{"compound": "Cd2MnTe3", "space_group": "P3m1, trigonal", "method": "r2SCAN+rVV10", "density ρ [g/cm^3]": 5.48, "energy relative to competing phases [meV atom⁻¹]": 14, "cohesive energy per atom [eV atom⁻¹]": 2.78}
{"compound": "Sc4SbSe2", "space_group": "Cmcm, orthorhombic", "method": "r2SCAN", "antimony electric field gradient (Vzz) [×10²¹ V/m²]": 11.5, "electric field gradient asymmetry η at the antimony nucleus": 0.79, "magnitude of the Sb quadrupole coupling constant [MHz]": 151, "highest Sb NQR frequency [MHz]": 41.2, "selenium electric field gradient (Vzz) [×10²¹ V/m²]": -3.54, "electric field gradient asymmetry η at the selenium nucleus": 0.45}
{"compound": "cubic Ge(100) covered by rhombohedral NaTmS2(10-14)", "method": "r2SCAN+rVV10", "minimum atom–atom distance between film and substrate [Å]": 2.44, "interfacial dipole [eV]": -1.44}
{"compound": "MgSnSbBi", "space_group": "R3m", "method": "r2SCAN", "volume [Å3/atom]": 36.1}